Computed values

C1 Si1 Ta2 (P63/mmc); r²SCAN; ρ × λ (worst axis) 18.4 ×10⁻¹⁶ Ω m²
Ba1 Ge1 Ni2 (R-3m); r²SCAN; ρ × λ (worst axis) 70.2 ×10⁻¹⁶ Ω m²
ordered Hf2BiSb0.5P0.5 (P-3m1); r²SCAN; ρ × λ (worst axis) 51.4 ×10⁻¹⁶ Ω m²
Al1 C2 Cr3 (P63/mmc); r²SCAN; ρ × λ (worst axis) 33.6 ×10⁻¹⁶ Ω m²; current spin polarisation P 36 %